When tetragonal strontium manganese niobium oxide (Sr$_{2}$MnNbO$_{6}$) (I4/m, no. 87) is calculated with LAK (remark: other calculations of this phase find no net moment), the magnetic moment is 4.0 μB/formula unit.
When Eu(BH4)3 (Fm-3c) is calculated with DFT (r2SCAN), the magnetic moment is 0.00 μB per formula unit.